DFT results

Tl₂TeSe₄ (C2/m, monoclinic)
functional: r²SCAN+rVV10
cell volume: 407.8 Å³
number of atoms in the cell: 14

hafnium nickel bismuth antimonide Hf₄Ni₄BiSb₃ (Fmm2, orthorhombic)
functional: rVV10
cell volume (Z = 4): 1048 Å³

ZnInO(PO₄) (Pnma, orthorhombic)
functional: r²SCAN+rVV10
cell volume: 380.5 Å³
number of atoms in the cell: 32

chalcopyrite CuInSe2 (I-42d)
functional: PBEsol
cell volume: 386.1 Å³
number of atoms in the cell: 16
volume per atom: 24.13 Å³

calcium neodymium uranium nitride Ca₃Nd₂UN₆ (C2/m, monoclinic)
functional: r²SCAN
cell volume (24 atoms): 377.8 Å³

gallium scandium aluminum nitride GaScAl₂N₄ (I4̄m2, tetragonal)
functional: PBEsol
cell volume (16 atoms): 150.5 Å³

Au6Cu5 (Immm)
functional: r²SCAN
cell volume: 336.6 Å³
number of formula units Z: 2

PbSnSTe (R3m)
functional: PET-OMAD-S (machine-learned potential)
cell volume (hexagonal axes, 12 atoms): 339.4 Å³

nickel palladium nitride Ni₄PdN (C2/c, monoclinic)
functional: r²SCAN
cell volume: 256.3 Å³
number of atoms in the cell: 24

MgCd(CN₂)₂ (R3̄m, rhombohedral)
functional: HSE06
cell volume (hexagonal axes): 291.6 Å³
number of atoms in the cell: 24
volume per atom: 12.15 Å³

Be₂Si₂P₃Sb (C2, monoclinic)
functional: r²SCAN
cell volume: 294.6 Å³
number of formula units Z: 2

Ga4Al3P3Sb4 (R3m)
functional: PBEsol
cell volume (hexagonal axes): 1053 Å³
number of formula units Z: 3

In₂HfBr₂I₄ (C2/m, monoclinic)
functional: HSE06
cell volume: 722.1 Å³
number of atoms in the cell: 18
volume per atom: 40.12 Å³

lanthanum titanium iron oxide La₂TiFeO₆ (P4/mmm, tetragonal)
functional: CHGNet 0.3.0 (machine-learned potential)
cell volume (10 atoms): 123.9 Å³

Ta (Im-3m)
functional: WC
cell volume (2 atoms): 35.50 Å³
volume per atom: 17.75 Å³

Sc₃Ir₄Zn intermetallic (R3̄m, rhombohedral)
functional: r²SCAN
cell volume (hexagonal axes, Z = 3): 380.5 Å³
volume per atom: 15.86 Å³

RuCo₂Rh₃Al₆ intermetallic (Pmm2, orthorhombic)
functional: HISS
cell volume: 147.7 Å³
number of formula units Z: 1

scandium aluminum gallium nitride Sc₂AlGa₂N₅ (R3m, rhombohedral)
functional: PBEsol
cell volume (hexagonal axes): 297.6 Å³
number of atoms in the cell: 30
volume per atom: 9.919 Å³

tantalum platinum nitride Ta₃PtN (Pmmm, orthorhombic)
functional: HSE06
cell volume: 73.64 Å³
number of atoms in the cell: 5
volume per atom: 14.73 Å³

zirconium niobium oxide ZrNbO₄ (Pmmn, orthorhombic)
functional: LDA
cell volume (12 atoms): 124.9 Å³

HgGaAlSe3Te (P1)
functional: MS0
cell volume (7 atoms): 195.5 Å³

scandium zirconium telluride ScZrTe (P4/nmm, tetragonal)
functional: PBEsol
cell volume (Z = 2): 131.8 Å³

Ag2Li4BiSb (P4/nmm)
functional: PET-OMat-S (machine-learned potential)
cell volume: 302.2 Å³
number of formula units Z: 2
volume per atom: 18.89 Å³

Al3Cu3SeS5 (P31m)
functional: r²SCAN
cell volume: 202.8 Å³
number of formula units Z: 1

Au8Ag2InSn (C2/m)
functional: N12
cell volume: 433.5 Å³
number of atoms in the cell: 24

tantalum chromium nitride TaCrN₂ (Imm2, orthorhombic)
functional: r²SCAN
cell volume (Z = 2): 76.37 Å³

B2 ScCd (Pm-3m)
functional: r²SCAN
cell volume (Z = 1): 43.68 Å³

β-NbNO
functional: r²SCAN+D3(BJ)
cell volume: 127.5 Å³
number of atoms in the cell: 12

strontium monotelluride (P6₃/mmc, hexagonal)
functional: r²SCAN
cell volume (Z = 2): 152.6 Å³

SrNiGe2 (Cmcm)
functional: r²SCAN
cell volume: 315.8 Å³
number of formula units Z: 4

KRbSeBr₆ (P4₂/mmc, tetragonal)
functional: PBE
cell volume (18 atoms): 625.1 Å³

Sc₆SbSe₃ (P2₁/m, monoclinic)
functional: r²SCAN
cell volume: 447.4 Å³
number of formula units Z: 2